First-principles data

## Y2ScAlN4 in C2/m, No. 12, Zr_{Y} defect, 1 in 8
HSE06 results
substitutional energy: -0.5 eV